CuCrO4 (P-1); Boltzmann equation in r²SCAN+U (remark: without scattering by spins); κ_lat anisotropy ratio (max/min) at 300 K from BTE calculations using r2SCAN with a Hubbard U correction 3.75; smallest principal value of the lattice thermal conductivity tensor at 300 K from the Boltzmann transport equation with r²SCAN+U 1.79 W/(m K); orientation-averaged phonon thermal conductivity at T = 300 K from r²SCAN+U Boltzmann transport calculations 4.47 W/(m K); r2SCAN+U direction-averaged lattice thermal conductivity κ_L for 20 nm grains at 300 K 2.36 W/(m K)